Within HSE06 with spin-orbit coupling where it matters, averaged at 300 K, over all directions, Cs4AgPO4 [P21/c] (carriers: holes) is found to have a mean hole mass in HSE06 of 3.21 mₑ.

Within HSE06 with spin-orbit coupling where it matters, averaged at 300 K, over all directions, calcite-type BO3Sc (carriers: holes) is found to have a mean hole mass in HSE06 of 2.73 mₑ.

AsBaCdF [P4/nmm, no. 129] was studied in HSE06 with spin-orbit coupling where it matters, averaged at 300 K, over all directions, where its mean hole mass in HSE06 equals 0.55 mₑ.